Computed values

Y₂ScN₃ (P3̄m1, no. 164), carbon substituting for nitrogen, 2d site at (1/3, 2/3, 0.85) / r²SCAN with HSE06 band edges / transition level above valence band (+3/0) 0.20 eV / transition level below conduction band (+3/0) 0.79 eV / transition level above valence band (0/-1) 0.62 eV / transition level below conduction band (0/-1) 0.37 eV
Sr₄Ir₂Zn₃ (C2/m, no. 12) / r²SCAN / reflectance (450 nm) 40 % / reflectance (550 nm) 45 % / reflectance (633 nm) 49 % / reflectance (650 nm) 49 %
Li₂HgGeS₃Se (Cc, no. 9) / SevenNet-0 (machine-learned potential) / bulk modulus 29 GPa
Y4SiCBi (Cmcm) / r²SCAN / elastic constant (C11) 139 GPa / elastic constant (C12) 32.6 GPa / elastic constant (C13) 46.8 GPa / elastic constant (C22) 161 GPa / elastic constant (C23) 34.3 GPa / elastic constant (C33) 138 GPa
Mg₂Ag₇Al₂ (Imm2, no. 44) / r²SCAN / interband ε2 (3 eV) 9.3 / interband ε2 (5 eV) 2.8
HfNi4Al3 (R-3m) / r²SCAN / unscreened plasma energy of free electrons 4.74 eV / least unscreened plasma energy over polarisations 4.63 eV / lowest plasmon 17.06 eV / sunlight absorbed by an opaque piece 44 % / daylight through a 10 nm film 31 % / width of hyperbolic range 0.00 eV
RbNaYCl₅ (C2/c, no. 15) / r²SCAN+rVV10 / energy above hull 61 meV/atom / cohesive energy 4.06 eV/atom / density 2.52 g/cm³
NbSbO4 (Pc) / r²SCANh / net magnetic moment 0.00 μB per atom
Heusler ScAg₂In / r²SCAN (remark: metallic, and in good metals electrons carry most of the heat) / electronic thermal conductivity by Wiedemann Franz at 300 K 36 W/(m K) / bulk over shear modulus 3.38 / longitudinal sound speed 4.05 km/s / transverse sound speed 1.86 km/s / mean sound speed 2.10 km/s / Debye temperature 234 K / minimum lattice thermal conductivity 0.60 W/(m K)
Fr₂Tl₂I₃Br (Pm, no. 6), -2% uniaxial deformation along [001] / HSE / lowest optical phonon at the zone centre (negative if imaginary) 10.77 cm⁻¹
Sc₂IrO₆ (P4₂/mnm, no. 136) / r²SCAN / thermal pressure at 300 K (a) 2.2 MPa/K / thermal pressure at 300 K (b) 2.2 MPa/K / thermal pressure at 300 K (c) 3.4 MPa/K
TlPbSbBr6 (P-31c) / r²SCAN+rVV10 shifted to the HSE06 gap / computed onset above band gap 0.13 eV / onset of direct absorption at 10 per μm 3.34 eV / direct absorption at 589 nm 0.00 per μm / efficiency of an ideal solar cell 0.5 μm thick by direct absorption 6.8 %
(112̄0) RbScGeBr₆ surface (P312, no. 149), film 14.0 angstroms in thickness / GGA-PBEsol / computed band gap 2.71 eV
Ba₄Sb₂SiSe₁₁ (Cmc2₁, no. 36) / r²SCAN+rVV10 / field gradient Vzz (Si) -0.77 ×10²¹ V/m² / field gradient's asymmetry (Si) 0.42
Ta3Ru2Rh (P4/mmm) / r²SCAN / states at the Fermi level 0.62 per eV per atom
Mg₂VSbO₆ (R3, no. 146) / r²SCAN / electron density of states mass 6.3 m_e / effective density of conduction states at 300 K 3.9e+20 per cm³ / distance to the next conduction band of its spin 0.97 eV / hole mass 14 m_e / hole density of states mass 14 m_e / effective density of valence states at 300 K 1.3e+21 per cm³